We ran r2SCAN meta-GGA on Hf2Pt2InAs in I-42d and found that its cell volume (Z = 4) is 488.6 Å³.
We ran SevenNet-0 (machine-learned potential) on ZnV₄C₂Sb in P-6m2, #187 and found that its volume of the conventional unit cell (Z = 1) is 101.5 Å³.
When Ga₂Fe₃Te₆ in P-3m1, #164 is calculated with r2SCAN meta-GGA, the unit cell volume (11 atoms) is 301.4 Å³.
When Au₆BSn₂ in Fm-3m, #225 is calculated with DFT (PBEsol), the unit cell volume is 643.5 Å³ and the number of atoms in the cell is 36.